K2Pu2O7 (space group C2/c)
functional: r²SCAN shifted to the HSE06 gap
refractive index n along [010] at λ = 589 nm: 2.66
n(589 nm) at 56° from c: 2.75
refractive index n at 21° from [100] (λ = 589 nm): 3.29